DFT results

BEEF-vdW run on tetragonal BiAlO2S (space group No. 99) finished: unit cell volume = 79.20 Å³, number of formula units Z = 1
DFT (r2SCAN) run on Ag3In4O8 (space group P2/m) finished: unit cell volume = 232.2 Å³, number of formula units Z = 1
PET-OMat-S+D3(BJ) (machine-learned potential) run on α-PtO2 (space group No. 186) finished: unit cell volume (Z = 2) = 71.80 Å³
vdW-DF-C09 run on K2MgCdAs2 (space group P-4m2) finished: unit cell volume = 157.5 Å³, number of atoms in the cell = 6
r2SCAN+rVV10 run on stannite Cu2CdSnSe4 finished: unit cell volume = 386.9 Å³, number of formula units Z = 2
HSE06+D3 run on Kr (space group Im-3m) (remark: doubtful: two programs disagree under rVV10) finished: unit cell volume = 110.7 Å³, number of atoms in the cell = 2
DFT (PBEsol) run on orthorhombic Sn3Si6C (space group No. 44) finished: unit cell volume = 430.6 Å³, number of atoms in the cell = 20
DFT (PBEsol) run on tetragonal TiNbGe2As2 (space group No. 99) finished: unit cell volume (6 atoms) = 98.36 Å³
vdW-DF3-opt2 run on Pt3Cu2Ge (space group Cmmm) finished: unit cell volume = 167.5 Å³, number of formula units Z = 2
r2SCAN+U run on monoclinic Rb2Ni2TeO6 (space group No. 12) finished: unit cell volume = 318.6 Å³, number of formula units Z = 2
PET-OMat-S (machine-learned potential) run on monoclinic Ge3Si3C2 (space group No. 8) finished: unit cell volume (16 atoms) = 252.5 Å³
DFT (PBE) run on W2Os5AlB2 (space group P4/mbm) finished: unit cell volume = 256.6 Å³, number of formula units Z = 2, volume per atom = 12.83 Å³
RPBE run on cubic IrCoNiAl (space group No. 216) finished: unit cell volume (Z = 4) = 205.0 Å³, volume per atom = 12.81 Å³
DFT (r2SCAN) run on hexagonal Zr2HgC (space group No. 194) finished: unit cell volume = 144.0 Å³, number of formula units Z = 2
DFT (LDA) run on cubic Ni3PdIn4 (space group No. 229) finished: unit cell volume (16 atoms) = 239.9 Å³
SevenNet-0 (machine-learned potential) run on TiSi7C8 (space group P3m1) finished: unit cell volume (16 atoms) = 172.4 Å³, volume per atom = 10.78 Å³
SevenNet-0 (machine-learned potential) run on trigonal CsRbPdSi2 (space group No. 156) finished: unit cell volume (5 atoms) = 213.9 Å³, volume per atom = 42.79 Å³
DFT (r2SCAN) run on orthorhombic YMnIn (space group No. 38) finished: unit cell volume (30 atoms) = 705.3 Å³
DFT (PBE) run on cubic Mg (space group No. 225) finished: unit cell volume (4 atoms) = 91.75 Å³
DFT (r2SCAN) run on hexagonal SmPtSn (space group No. 189) finished: unit cell volume = 201.4 Å³, number of formula units Z = 3
hybrid DFT (HSE06) run on TaNb2N3 (space group R32) finished: unit cell volume (hexagonal axes, 18 atoms) = 191.9 Å³, volume per atom = 10.66 Å³
MACE-MPA-0 (machine-learned potential) run on monoclinic SnO2 (space group No. 15) finished: unit cell volume (Z = 8) = 407.8 Å³
DFT (PBEsol) run on Ba2TiTaO6 (space group P4/mmm) finished: unit cell volume (Z = 1) = 131.3 Å³
MACE-MPA-0 (machine-learned potential) run on orthorhombic Ag2Nb3Se6Te (space group No. 38) finished: unit cell volume = 554.5 Å³, number of formula units Z = 2